{"compound": "Cd3Zn3S4Se2", "space_group": "P3m1", "method": "GGA-PBEsol", "volume of the unit cell (Z = 1) [Å³]": 276.9}
{"compound": "GaTeCl", "space_group": "Pnnm", "method": "PET-OMat-S+D3(BJ) (machine-learned potential)", "volume of the conventional unit cell (Z = 4) [Å³]": 341.7}
{"compound": "YInBi2", "space_group": "P21/m", "method": "r2SCAN+rVV10", "conventional cell volume (8 atoms) [Å³]": 232.1, "volume per atom [Å³]": 29.01}
{"compound": "Sr2ZrTiO6", "space_group": "Amm2", "method": "MACE-MPA-0+D3(BJ) (machine-learned potential)", "unit cell volume [Å³]": 270.2, "number of formula units Z": 2, "volume per atom [Å³]": 13.51}
{"compound": "C15H16INO3", "space_group": "P21", "method": "r2SCAN+rVV10", "cell volume V (72 atoms) [Å³]": 713.5}
{"compound": "BiGaO3", "space_group": "R-3c", "method": "GGA-PBE", "unit-cell volume (hexagonal axes) [Å³]": 362.2, "number of atoms in the cell": 30, "volume per atom [Å³]": 12.07}
{"compound": "DySnSbO6", "space_group": "P312", "method": "HSE", "unit cell volume (9 atoms) [Å³]": 117.4}
{"compound": "Ta2CSb", "space_group": "P63/mmc", "method": "HSE", "cell volume V [Å³]": 125.0, "number of formula units Z": 2}
{"compound": "AlCrF6", "space_group": "R-3", "method": "r2SCAN+U", "unit cell volume (hexagonal axes, Z = 3) [Å³]": 268.8, "volume per atom [Å³]": 11.20}
{"compound": "Au5BO4", "space_group": "P2/c", "method": "r²SCAN", "volume of the unit cell [Å³]": 569.6, "number of atoms in the cell": 40, "volume per atom [Å³]": 14.24}
{"compound": "NaFe2IO6", "space_group": "R3", "method": "HSE", "unit cell volume (hexagonal axes) [Å³]": 364.3, "number of atoms in the cell": 30}
{"compound": "Y3Pt2Ni3", "space_group": "P-62m", "method": "r²SCAN", "cell volume (8 atoms) [Å³]": 147.3}
{"compound": "Ca5LaCo6N6", "space_group": "C222", "method": "r²SCAN", "unit-cell volume (Z = 2) [Å³]": 547.9, "volume per atom [Å³]": 15.22}
{"compound": "Sc2Pd3Au4", "space_group": "C2/m", "method": "HSE", "unit cell volume (Z = 2) [Å³]": 304.8}
{"compound": "CsKTe", "space_group": "F-43m", "method": "r²SCAN", "unit cell volume (12 atoms) [Å³]": 644.0, "volume per atom [Å³]": 53.67}
{"compound": "ScRhSn", "space_group": "P-62m", "method": "r²SCAN", "conventional cell volume [Å³]": 167.8, "number of atoms in the cell": 9}